First-principles data

We ran r²SCAN+rVV10 on MnTiS4 (C2/m) and found that its energy above hull (E_hull) is 27 meV atom⁻¹, its atomization energy per atom is 4.58 eV/atom and its theoretical density is 3.41 g/cm3.
When Au2O(SeO3)2 (Pba2) is calculated with r²SCAN+rVV10, the occupation n_5d per Au atom is 8.8, the DOS-weighted average of E − E_VBM over occupied Au 5d states is -3.68 eV, the occupation n_4p per Se atom is 2.1, the DOS-weighted average of E − E_VBM over occupied Se 4p states is -5.33 eV, the occupation n_2p per O atom is 4.8 and the DOS-weighted average of E − E_VBM over occupied O 2p states is -3.39 eV.
We ran r²SCAN+U+rVV10 on Tl2PbMnCl6 (P-1) and found that its hole effective mass m_h* at 3° from [010] is 1.4 m0, its effective mass of holes in a direction inclined at 28° to [110] is 2.2 m0 and its m_h at 6° to the (001) plane normal is 6.3 m0.
When Zn2NF (Pna21) is calculated with DFT-r2SCAN, the clamped-ion dielectric permittivity ε(∞) is 3.38, the ionic contribution to the dielectric constant is 4.33, the refractive index is 1.84, the linear birefringence is 0.053, the reflectance in the transparent region below the gap is 0.087 and the electronic contribution to the polarizability is 6.84 Å³ per formula unit.
We ran r²SCAN+rVV10 on Sn2BiAs (R-3m) and found that its N(E_F) including spin-orbit coupling is 0.40 per eV per atom.
We ran DFT-r2SCAN on Zr2V3Ge4 (P21/c) and found that its Zr-4d N(E_F) per eV per Zr atom is 0.41, its V-3d N(E_F) per eV per V atom is 1.03, its Ge-4s N(E_F) per eV per Ge atom is 0.005 and its Ge-4p N(E_F) per eV per Ge atom is 0.077.
When zinc-blende copper(I) chloride (using the r²SCAN-relaxed structure) is calculated with r²SCAN with independent particles and HSE06's gap, at 589 nm, the refractive index is 2.10 and the linear birefringence is 0.000. In the lab, it shows a refractive index of 1.941 (at 769.9 nm, 298 K).
We ran DFT-r2SCAN on rubidium dichromate (C2/c) and found that its energy above hull (E_hull) is 0.0 meV atom⁻¹, its atomization energy per atom is 4.61 eV/atom and its theoretical density is 3.29 g/cm3. Experimentally, Rb2Cr2O7 (phase not stated) has a density of 3.1 g/cm³.
When LiSrGdS3 (C2/m) is calculated with DFT-r2SCAN, the Sr NQCC (absolute value) is 23.7 MHz, the highest NQR transition frequency for Sr is 3.94 MHz, the Gd-site V_zz is -2.02 ×10²¹ V/m², the gadolinium electric field gradient (EFG) asymmetry parameter is 0.54, the Gd NQCC (absolute value) is 62.0 MHz and the highest NQR transition frequency for Gd is 32.5 MHz.
We ran r²SCAN+rVV10 with HSE06 band edges on cubic GaP(110)/hexagonal AlN(11-20) and found that its valence band offset E_v(GaP) − E_v(AlN) is 2.16 eV and its conduction band offset E_c(GaP) − E_c(AlN) is -1.27 eV.
When Ga_Zn in Au7Zn (Fm-3m) (on 1 of 4 sublattice sites) is calculated with DFT-PBEsol, the electronic DOS in a window of about ±0.4 eV centered on the Fermi energy is 0.316 states/eV per atom.
When hexagonal AlN(11-20) covered by hexagonal BaAg5(11-21) is calculated with r²SCAN+rVV10 with HSE06 band edges (remark: this method failed a lab check: a barrier's change between two metals on one substrate), the Φ_Bn is 2.63 eV and the Φ_Bp is 3.01 eV.
We ran DFT-r2SCAN on CoGaGe (Pnma) and found that its mean atomic volume is 14.4 A^3/atom.
When orthorhombic GeS(100) covered by rhombohedral Sb(0001) is calculated with r²SCAN+rVV10 (remark: this method failed a lab check: work of separation), the ideal work of separation (W_sep) is 0.35 J m⁻².
When RaPdCl6 (R-3m) is calculated with DFT-HSE06, the calculated electronic band gap is 1.79 eV.
We ran DFT-r2SCAN on Mn4FeC2 (C2) and found that its elastic modulus c11 is 241 GPa, its elastic modulus c12 is 58.4 GPa, its elastic modulus c13 is 64.0 GPa, its elastic modulus c22 is 245 GPa, its elastic modulus c23 is 74.0 GPa and its elastic modulus c33 is 298 GPa.
When ZrTi2CdIn2 (I4/mmm) is calculated with PET-OMat-S (machine-learned potential), the stiffness matrix element C44 is 71.29 GPa, the Poisson's ratio (Voigt–Reuss–Hill average) is 0.301, the longitudinal wave speed c_L in a polycrystal is 4.447 km s⁻¹, the polycrystalline shear wave velocity is 2.373 km s⁻¹ and the elastic Debye temperature θ_D is 290.3 K.
When Cs2PdI2Br4 (I4/mmm) (at 300 K) is calculated with r²SCAN+rVV10, the third-order anharmonic force in classically sampled thermal configurations as a percent of the harmonic force is 23, the 4ph percentage of the scattering rate of heat-carrying modes is 21 and the coherences' conductivity κ_C as a percentage of total lattice thermal conductivity is 26.
When CsGaUBr6 (P-31c) is calculated with r²SCAN+U, the energy above hull (E_hull) is 112 meV atom⁻¹ and the theoretical density is 3.81 g/cm3.
When Sc4Ag2ZnGa (R-3m) is calculated with DFT-r2SCAN, the occupation n_3d per Sc atom is 1.9, the occupied Sc 3d band center relative to the Fermi level is -1.72 eV, the occupation n_4d per Ag atom is 9.7, the occupied Ag 4d band center relative to the Fermi level is -5.38 eV, the occupation n_3d per Zn atom is 9.9 and the occupied Zn 3d band center relative to the Fermi level is -7.14 eV.
We ran r²SCAN + spin-orbit coupling on conduction-band electrons in lithium orthotitanate (Cmcm) (remark: The electrons are so heavy that they may hop rather than move in bands, which the calculation assumes) and found that its thermopower at 600 K for a doping level of 1e+18 cm⁻³ is -808 uV/K, its thermopower at 600 K for a doping level of 1e+19 cm⁻³ is -610 uV/K, its thermopower at 600 K for a doping level of 1e+20 cm⁻³ is -411 uV/K and its thermopower at 600 K for a doping level of 1e+21 cm⁻³ is -211 uV/K.
When Ga2AlPAs2 (P3m1) (-0.75% (0001) biaxial strain) is calculated with DFT-PBEsol, the lowest ω_opt(Γ) (< 0 if imaginary) is 55.38 cm^-1, the isotropic average of the lattice thermal conductivity tensor at room temperature is 31.31 W m-1 K-1, the lattice thermal conductivity perpendicular to the c axis at room temperature is 34.01 W m-1 K-1, the κ_L along the c axis at room temperature is 25.91 W m-1 K-1 and the average lattice thermal conductivity of the isotopically pure crystal at room temperature is 31.77 W m-1 K-1.
We ran r²SCAN shifted to the HSE06 gap on RaLa2PdO5 (P4/mbm) and found that its n_o(589 nm) is 2.20 and its refractive index at 589 nm for light polarized along c is 2.26.
We ran r²SCAN+rVV10 on Nb3SBr7 (P3m1) and found that its phonon free energy F_ph(50 K) is 31 meV atom⁻¹, its phonon free energy F_ph(100 K) is 27 meV atom⁻¹, its phonon free energy F_ph(200 K) is 7 meV atom⁻¹, its phonon free energy F_ph(298 K) is -23 meV atom⁻¹, its phonon free energy F_ph(600 K) is -160 meV atom⁻¹ and its phonon free energy F_ph(1000 K) is -400 meV atom⁻¹.
We ran DFT-r2SCAN on a self-trapped hole in Sr2CaWO6 (P21/c) and found that its polaron self-trapping energy is 0.88 eV, its level energy relative to the VBM (E − E_VBM) is 2.21 eV, its lattice deformation energy is 1.33 eV and its migration barrier is 0.39 eV.
When sulfur (P212121) is calculated with r²SCAN+rVV10, the formation energy per atom is 0.03 eV/atom. Experiment gives S (monoclinic, P21/c) a formation enthalpy of 0.071 kcal/mol (298.15 K).
When Si19Te8 (R3c) is calculated with DFT-r2SCAN, the electron eff. mass (ab plane) is 0.26 m0 and the electron effective mass along c is 0.32 m0.
When CsBa2Nb3O10 (P4/mmm) is calculated with DFT-r2SCAN, the modulus of rigidity is 50.7 GPa, the Young's modulus is 129 GPa, the Poisson's ratio is 0.27, the theoretical density is 5.63 g/cm3, the modulus of hydrostatic compression is 82.5 GPa and the A_U is 2.1.
When Ca3ZnAl3Sn2 (P-62m) is calculated with DFT-r2SCAN, the N(E_F) including spin-orbit coupling is 0.34 per eV per atom.
We ran DFT-r2SCAN on ScIr3B (Pm-3m) and found that its density of states at the Fermi energy is 0.42 per eV per atom.
When NdBi2O4Br (P4/mmm) is calculated with DFT-r2SCAN, the mean Nd Bader volume is 15.8 Å3, the mean Bi Bader volume is 20.5 Å3, the mean O Bader volume is 13.7 Å3 and the mean Br Bader volume is 33.6 Å3.
We ran r²SCAN+rVV10 on LiScUSe4 (Imma) and found that its spacing between the uppermost valence band and the next one of like spin is 0.13 eV.